Simulation summary

| Formula | Functional | Remark | Work of separation [J/m²] |
|---|---|---|---|
| Pm-3m TaIr3(111) on top of Pbcm PbO(100) | r2SCAN+rVV10 | this method failed a lab check: work of separation | 1.26 |